Computed values

DFT-PBEsol predicts that tetragonal MgZn2WP4 [I-42m] (remark: without LO-TO splitting) has a highest-frequency Γ mode without LO–TO splitting of 427 1/cm.
DFT (r2SCAN) predicts that NbFeSb half-Heusler (remark: without LO-TO splitting) has a highest-frequency Γ mode without LO–TO splitting of 266 1/cm.
vdW-DF2 predicts that trigonal Ga4TeS3 [P3m1] ((0001) in-plane biaxial strain of -2.25%, no out-of-plane cell relaxation) (remark: without LO-TO splitting) has a highest-frequency Γ mode without LO–TO splitting of 313 1/cm.
PET-MAD-S 1.6 (machine-learned potential) gives TiIrP [P-62m] (remark: without LO-TO splitting) a highest-frequency Γ mode without LO–TO splitting of 420 1/cm.
DFT-PBEsol predicts that tetragonal BaRhIrSn2 [I-4m2] (remark: without LO-TO splitting) has a highest-frequency Γ mode without LO–TO splitting of 217 1/cm.
PET-MAD-S 1.6 (machine-learned potential) predicts that CsLaO2 [R-3m] (remark: without LO-TO splitting) has a highest-frequency Γ mode without LO–TO splitting of 457 1/cm.
r²SCAN+U predicts that NaLiNi(PO4)F [P21/c] (remark: without LO-TO splitting) has a highest-frequency Γ mode without LO–TO splitting of 1133 1/cm.
DFT-PBEsol gives hexagonal Zr2N2Se [P6_3/mmc] (biaxial ε_∥ = +1%, (0001) plane) (remark: without LO-TO splitting) a highest-frequency Γ mode without LO–TO splitting of 636 1/cm.
DFT-PBEsol predicts that B2 PdIn (uniaxial strain ε = +2.25% along [111]) (remark: without LO-TO splitting) has a highest-frequency Γ mode without LO–TO splitting of 150 1/cm.
DFT (r2SCAN) gives Ca3Al2Ge3O12 garnet (remark: without LO-TO splitting) a highest-frequency Γ mode without LO–TO splitting of 845 1/cm.
DFT (r2SCAN) gives orthorhombic Cu2SiS3 [Cmc2_1] ((001) in-plane biaxial strain of -3%, no out-of-plane cell relaxation) (remark: without LO-TO splitting) a highest-frequency Γ mode without LO–TO splitting of 589 1/cm.
r²SCAN+rVV10 predicts that tetragonal Sr4SiP4 [P4_2/nmc] (remark: without LO-TO splitting) has a highest-frequency Γ mode without LO–TO splitting of 424 1/cm.